[DFT (r2SCAN)] YNb3O6 (yttrium niobium oxide) (P6_322, No. 182): volume of the conventional unit cell = 259.2 Å³, number of formula units Z = 2